## rock-salt TaC (Fm-3m, No. 225)
rSCAN results
unit cell volume: 88.79 Å³
number of atoms in the cell: 8

## Ti3Co4Ge4 (Immm)
MACE-MPA-0 (machine-learned potential) results
unit cell volume (Z = 2): 304.3 Å³
volume per atom: 13.83 Å³

## trigonal BaWON2 (P31, No. 144)
r2SCAN results
unit cell volume (15 atoms): 210.3 Å³

## monoclinic potassium copper gold arsenide (K3CuAu2As2) (C2/m, No. 12)
r2SCAN+rVV10 results
unit cell volume (Z = 2): 409.4 Å³